formula & space group & case & functional & remark & result \\
\hline
orthorhombic ReSrO2N & Pmma, no. 51 & - & r2SCAN & - & states at Fermi level with spin-orbit coupling 0.25 per eV per atom \\
orthorhombic HfCa2OS3 & Pnnm, no. 58 & without spin polarization & r2SCAN & - & volume 22.1 Å³ per atom \\
monoclinic ZrO2 & P21/c & C on O's site next to interstitial F & PBE0 & C_O–F_i(0) can rearrange into a lower defect; the host may rearrange around C_O–F_i(0); C_O–F_i(-1) can rearrange into a lower defect; the host may rearrange around C_O–F_i(-1); C_O–F_i can rearrange into a lower defect & transition level above valence band (0/-1) 3.75 eV \\
tetragonal Cu2YbCa2O4Br2 & I4/mmm, no. 139 & - & r²SCAN+U+rVV10 & - & quadrupole coupling size (Cu) 17.2 MHz; highest NQR line (Cu) 8.61 MHz; field gradient Vzz (O) 7.26 ×10²¹ V/m²; field gradient's asymmetry (O) 0.17; quadrupole coupling size (O) 4.49 MHz; highest NQR line (O) 1.34 MHz \\
orthorhombic MgHF & Pmn21, no. 31 & - & r²SCAN + SOC & - & valence spin splitting 0.00 meV; conduction spin splitting 0.00 meV \\
orthorhombic ZrCuBiS4 & Imma, no. 74 & at T = 300 K & r2SCAN & - & frequency below which heat is carried (50%) 29 cm-1; frequency below which heat is carried (90%) 86 cm-1 \\
Hg3PuO2F6 & Cmmm & - & r²SCAN+rVV10 shifted to the HSE06 gap & - & refractive index at long wavelengths 1.88; electronic permittivity 3.53; refractive index at 589 nm 1.92; birefringence at long wavelengths 0.251; birefringence at 589 nm 0.283; onset of direct absorption at 1 per μm 3.24 eV \\
tetragonal VTa8 & I4/mmm, no. 139 & - & PET-OMat-S (machine-learned potential) & - & shear modulus (Hill average) 35.55 GPa; Young's modulus (Hill average) 100.3 GPa; elastic constant C11 233.6 GPa; elastic constant C12 162.8 GPa; elastic constant C13 162.0 GPa; elastic constant C33 234.9 GPa \\
orthorhombic ZnSr2Si & Amm2, no. 38 & - & r2SCAN & - & log moment slope with log volume 0.74; hydrostatic bulk modulus 34.4 GPa \\
Hf2SnS2Se4 & P3m1 & +2% uniaxial strain along [11-20], other dimensions held & vdW-DF-cx & - & theoretical band gap 0.30 eV \\
GdAg2O4 & C2/c & - & r2SCAN & - & volume 12.9 Å³ per atom \\
tetragonal CoFe4Cr & P4/mmm, no. 123 & - & r²SCAN + SOC & - & spin magnetisation 1.91 T \\